At the r2SCAN+rVV10 level, CsSnI2Cl (Cm) shows an E above hull of 35 meV atom⁻¹, an energy of cohesion of 2.95 eV per atom, a ρ of 4.23 g/cm^3 and a formation energy E_f calculated with spin–orbit coupling (SOC) of -1.240 eV per atom.
According to r2SCAN+rVV10, K₃Pr₂YS₆ (C2/m, #12) (remark: 4f levels left out) has an E above hull of 5 meV atom⁻¹ and a ρ of 3.47 g/cm^3.
At the r2SCAN+U+rVV10 level, Ti₂I₃Cl₃ (Pm, #6) shows an E above hull of 36 meV atom⁻¹, a ρ of 3.81 g/cm^3 and a formation energy E_f calculated with spin–orbit coupling (SOC) of -1.374 eV per atom.
According to r2SCAN+rVV10, Li₂AgSbSe₄ (I4̄, #82) has an E above hull of 36 meV atom⁻¹, an energy of cohesion of 3.12 eV per atom, a ρ of 4.52 g/cm^3 and a formation energy E_f calculated with spin–orbit coupling (SOC) of -0.617 eV per atom.